crystal & symmetry & theory & highest LO frequency of the IR-active modes [cm-1] \\
\hline
Th3Sb4 & I-43d & r²SCAN and r²SCAN+rVV10 & 159 \\